Task: estimate the GGA-PBEsol result for tetragonal ordered Li3Sn0.5Ge0.5 (space group No. 123).
Answer: enthalpy of formation -0.37 eV atom⁻¹

Q: What does r²SCAN give for Y6InAl2 (space group Immm)?
A: The yttrium 4d density of states at the Fermi energy per eV per yttrium atom is 0.68, the indium 5s density of states at the Fermi energy per eV per indium atom is 0.014, the indium 5p density of states at the Fermi energy per eV per indium atom is 0.12 and the aluminum 3p density of states at the Fermi energy per eV per aluminum atom is 0.26.

Task: estimate the r²SCAN result for monoclinic SnGe6C (space group No. 8).
Answer: V/N 21.0 Å^3/atom

Task: estimate the r²SCAN result for tetragonal ScBaSe2F (space group No. 123).
Answer: C11 129 GPa, C12 37.5 GPa, C13 28.5 GPa, C33 150 GPa, C44 36.0 GPa and C66 36.9 GPa